First-principles data

We ran DFT-r2SCAN on Eu(CH3ON)2(HCO2)3 (space group C2, monoclinic) and found that its calculated E_g is 0.63 eV.

When ZrPd2Cu (space group Pmmn) is calculated with DFT-r2SCAN, the average partial charge on zirconium by Bader partitioning is 1.75 e, the average partial charge on palladium by Bader partitioning is -0.77 e and the average partial charge on copper by Bader partitioning is -0.20 e.

When a vacancy on the B sublattice in BaBPO5 (space group P3221, trigonal) is calculated with DFT-HSE06, the ε(+/0) − E_v is 1.35 eV and the E_c − ε(+/0) is 6.18 eV.

When a random alloy of Bi1.958La0.042S3 (space group Pnma) is calculated with r²SCAN+rVV10, the mixing enthalpy ΔH_mix is 1.0 meV/atom, the mixing enthalpy interaction parameter is 0.123 eV per shared site, the D_calc is 6.77 g cm⁻³ and the unit-cell volume increase over the Vegard value is 0.0 %.

When YRu2Ga2 (space group I4/mmm, tetragonal) is calculated with DFT-r2SCAN, the D_calc is 8.09 g cm⁻³.

We ran DFT-PBEsol on NbC (space group P-6m2, hexagonal) (remark: without LO-TO splitting) and found that its top zone-centre optical mode is 515 cm⁻¹. When NbC (Fm-3m) is measured, the zone-centre TO phonon is 17 THz (zone-centre optical mode, TO and LO not distinguished).

We ran r²SCAN+rVV10 and r²SCAN on LiGaBr3 (space group P21/m) and found that its position of the strongest infrared absorption band is 201 cm⁻¹, its IR intensity of the most intense mode is 175 km/mol, its ΣI_IR is 1026 km/mol and its max. polar LO freq. is 317 cm⁻¹.

We ran DFT-r2SCAN on Ba8Rh7SbF40 (space group P-1) and found that its V/N is 14.5 Å^3/atom.